Compound & Space group & Theory & Result \\
\hline
Co$_{2}$FeLu$_{3}$C$_{3}$ & P$\bar{4}$m2, no. 115 & DFT-r2SCAN & cell volume V 259.9 Å³; number of formula units Z 2 \\
Cd$_{5}$Mg$_{2}$S$_{7}$ & R3m, no. 160 & PET-OMat-S+D3(BJ) (machine-learned potential) & cell volume V (hexagonal axes) 1022 Å³; number of atoms in the cell 42 \\
Cu$_{2}$TeBr$_{2}$ & Pmmm, no. 47 & rev-vdW-DF2 & cell volume V (Z = 1) 148.4 Å³ \\
In$_{4}$Sb$_{2}$S$_{9}$ & P$\bar{3}$c1, no. 165 & r2SCAN+rVV10 & cell volume V 696.0 Å³; number of atoms in the cell 30 \\
Pd$_{6}$La$_{2}$P & R$\bar{3}$m, no. 166 & r2SCAN+SOC & cell volume V (hexagonal axes) 500.6 Å³; number of formula units Z 3 \\
HfRbCsF$_{6}$ & P3m1, no. 156 & DFT-PBEsol & cell volume V 164.8 Å³; number of formula units Z 1; volume per atom 18.32 Å³ \\
BaAg2Pb & R-3m & PET-OMat-S (machine-learned potential) & cell volume V (hexagonal axes, Z = 3) 368.6 Å³ \\
Ga2Al3N5 & I4/mmm & optPBE-vdW & cell volume V (20 atoms) 180.2 Å³ \\